When tetragonal AgAlS2 (110) on tetragonal ZnSiAs2 (110), lattice match 2 is calculated with hybrid DFT (HSE06) (remark: this method missed its lab check), the valence offset (film less substrate) is -1.30 eV and the conduction offset (film less substrate) is 0.19 eV.

When Cs2ZnBr4 (No. 62) is calculated with r²SCAN+rVV10, the vibrational free energy (50 K) is 13 meV/atom, the vibrational free energy (100 K) is 2 meV/atom, the vibrational free energy (200 K) is -36 meV/atom, the vibrational free energy (298 K) is -85 meV/atom, the vibrational free energy (600 K) is -281 meV/atom and the vibrational free energy (1000 K) is -600 meV/atom.

When Na(NH3)2Br (No. 15) is calculated with r²SCAN+rVV10, the nearest neighbours (N–H) is 1.01 Å, the nearest neighbours (Na–N) is 2.42 Å and the nearest neighbours (H–Br) is 2.66 Å.

When HfNi2P2 (No. 164) is calculated with DFT (PBEsol), the density is 8.579 g/cm³, the mean distance to the nearest neighbour is 2.283 Å, the lattice constant a is 3.678 Å, the lattice constant c is 5.913 Å and the mean distance from the Hf site to its 6 nearest neighbours is 2.634 Å.

We ran DFT (r2SCAN) on Mg2SCl2 (P-3m1) and found that its density is 2.39 g/cm³, its energy above competing phases is 2 meV/atom and its cohesive energy is 3.76 eV/atom.

We ran DFT (r2SCAN) on Ir2CrGa (No. 139) and found that its states at Fermi level with spin-orbit coupling is 0.29 per eV per atom.

We ran r²SCAN+rVV10 on SrMgSbBr (No. 166) and found that its electron mass (in the ab plane) is 0.27 m_e and its electron mass (along c) is 0.92 m_e.

We ran SevenNet-0 (machine-learned potential) on Na2LiTiCl6 (No. 164) and found that its formation energy is -1.73 eV/atom.

We ran DFT (r2SCAN) on SrPdGaSn (No. 160) and found that its absorption of a small sphere in water (400 to 700 nm) is 24 μm²/μm³ and its absorption of a small sphere in water (700 to 1350 nm) is 6.8 μm²/μm³.

When electrons in Ac2O3 (P-3m1) is calculated with HSE06 + spin-orbit coupling, the highest power factor over relaxation time (300 K) is 17 ×10¹⁰ W/(m K² s), the highest power factor over relaxation time (600 K) is 43 ×10¹⁰ W/(m K² s) and the highest power factor over relaxation time (900 K) is 68 ×10¹⁰ W/(m K² s).

When cubic PtSn2 (111) on orthorhombic CaTiO3 (010) is calculated with r²SCAN+rVV10 with HSE06 band edges (remark: this method failed a lab check: a barrier's change between two metals on one substrate), the electron barrier is 0.55 eV and the hole barrier is 3.38 eV.

When CsCrVCl6 (No. 149) is calculated with r²SCAN+U+rVV10, the nearest neighbours (Cr–Cl) is 2.37 Å, the nearest neighbours (V–Cl) is 2.48 Å and the nearest neighbours (Cs–Cl) is 3.41 Å.

We ran r²SCAN+rVV10 on Ba2CaGa2As4 (C2/m) (at 300 K) and found that its lattice thermal conductivity is 2.0 W/(m K), its isotopically pure lattice thermal conductivity is 2.0 W/(m K), its lattice thermal conductivity in 100 nm grains is 1.5 W/(m K), its lattice thermal diffusivity is 1.3 mm²/s, its isochoric heat capacity is 1.49 MJ/(m³ K) and its heat capacity weighted anharmonic linewidth percent of frequency is 1.9.

We ran DFT (r2SCAN) on ZnGaPS (No. 160) and found that its calculated band gap is 2.28 eV.

When Fe2Mn3Pt2Ni (No. 25) (-1.5% biaxial strain parallel to (001)) is calculated with PBEsol+DMFT, the largest lasting moment of a d shell in the paramagnet is 3.218 μB and the largest instantaneous moment of a d shell is 3.464 μB.

We ran hybrid DFT (HSE06) on MgV2O2F6 (C2) and found that its calculated band gap is 3.20 eV.

We ran r²SCAN + spin-orbit coupling on Rb2LiAlBi2 (No. 72) (remark: The undoped crystal's own electrons and holes change the coefficient by 10 μV/K or more up to 10¹⁸ per cm³ at 600 K and up to 10¹⁹ at 900 K, and the second set's often at heavier doping and lower temperature too. Those values hang on the gap, and on giving electrons and holes the same relaxation time. r2SCAN usually makes a gap too narrow. HSE06 gives these bands a gap of 0.55 eV) and found that its undoped conductivity over relaxation time (a, 300 K) is 3.8e-05 ×10¹⁸ per Ω m s, its undoped conductivity over relaxation time (a, 600 K) is 0.020 ×10¹⁸ per Ω m s, its undoped conductivity over relaxation time (a, 900 K) is 0.25 ×10¹⁸ per Ω m s and its undoped conductivity over relaxation time (b, 900 K) is 0.047 ×10¹⁸ per Ω m s.

We ran optB86b-vdW on SnGe6C (No. 8) (remark: doubtful: it includes the strain energy of another functional's geometry) and found that its formation energy is 0.29 eV/atom.

When D019 Ti3In (No. 194) is calculated with BLYP, the density of states within about 0.4 eV of the Fermi level is 1.325 states/eV per atom.

We ran hybrid DFT (HSE06) on GaAl3As3Sb (Cm) (-1.5% biaxial strain in the (100) plane, other dimensions held) and found that its lowest optical phonon at the zone centre (negative if imaginary) is 58.84 cm⁻¹.

We ran r²SCAN shifted to the HSE06 gap on Sr2HTeF (No. 119) and found that its refractive index at 589 nm (across c) is 2.29 and its refractive index at 589 nm (along c) is 2.20.

We ran hybrid DFT (HSE06) on Cs2ZnZr2F12·6H2O (No. 14) and found that its calculated band gap is 7.68 eV.

We ran DFT (r2SCAN) on HfPtAl (No. 189) and found that its states at the Fermi level per eV per atom of its element (Hf 5d) is 1.03, its states at the Fermi level per eV per atom of its element (Pt 5d) is 0.26 and its states at the Fermi level per eV per atom of its element (Al 3p) is 0.45.

We ran r²SCAN+rVV10 on BeBrCl (No. 46) and found that its field gradient Vzz (Be) is -0.047 ×10²¹ V/m², its field gradient's asymmetry (Be) is 0.66, its quadrupole coupling size (Be) is 0.060 MHz, its highest NQR line (Be) is 0.032 MHz, its field gradient Vzz (Br) is -21.9 ×10²¹ V/m² and its field gradient's asymmetry (Br) is 0.23.